r²SCAN gives Sc₂Ru₃Al (Cmmm, #65) a shear modulus of elasticity of 68.0 GPa, a Young's modulus of 180 GPa, a Poisson ratio of 0.32, a mass density of 7.61 g/cm^3, a bulk modulus of 169 GPa and a Ranganathan–Ostoja-Starzewski anisotropy index of 0.06.

r²SCAN predicts that Y₂Ag₂Zn₃ (C2/m, #12) has a shear modulus of elasticity of 32.1 GPa, a Young's modulus of 84.9 GPa, a Poisson ratio of 0.32, a mass density of 7.08 g/cm^3, a bulk modulus of 80.3 GPa and a Ranganathan–Ostoja-Starzewski anisotropy index of 0.36.

r²SCAN+rVV10 predicts that CdC₂O₄·3H₂O (P1̄, #2) has a shear modulus of elasticity of 12.8 GPa, a Young's modulus of 33.9 GPa, a Poisson ratio of 0.32, a mass density of 2.83 g/cm^3, a bulk modulus of 28.9 GPa and a Ranganathan–Ostoja-Starzewski anisotropy index of 2.2.

r²SCAN+U+rVV10 gives Co(BF₄)₂ (C2/c, #15) a shear modulus of elasticity of 9.3 GPa, a Young's modulus of 22.9 GPa, a Poisson ratio of 0.23, a mass density of 3.09 g/cm^3, a bulk modulus of 12.2 GPa and a Ranganathan–Ostoja-Starzewski anisotropy index of 1.9.

r²SCAN+rVV10 predicts that Sc₃Se₄ (R3̄m, #166) has a shear modulus of elasticity of 21.4 GPa, a Young's modulus of 54.9 GPa, a Poisson ratio of 0.28, a mass density of 4.62 g/cm^3, a bulk modulus of 39.2 GPa and a Ranganathan–Ostoja-Starzewski anisotropy index of 3.0.

r²SCAN gives La₂CoAl₈ (P4/mmm, #123) a shear modulus of elasticity of 62.8 GPa, a Young's modulus of 149 GPa, a Poisson ratio of 0.19, a mass density of 4.24 g/cm^3, a bulk modulus of 79.1 GPa and a Ranganathan–Ostoja-Starzewski anisotropy index of 0.02.

r²SCAN+U predicts that NiMnAsO6 (P-31c) has a shear modulus of elasticity of 89.4 GPa, a Young's modulus of 229 GPa, a Poisson ratio of 0.28, a mass density of 5.46 g/cm^3, a bulk modulus of 165 GPa and a Ranganathan–Ostoja-Starzewski anisotropy index of 0.41.

r²SCAN predicts that In2AlCrSe6 (C2/c) has a shear modulus of elasticity of 26.6 GPa, a Young's modulus of 69.4 GPa, a Poisson ratio of 0.30, a mass density of 5.33 g/cm^3, a bulk modulus of 58.4 GPa and a Ranganathan–Ostoja-Starzewski anisotropy index of 0.95.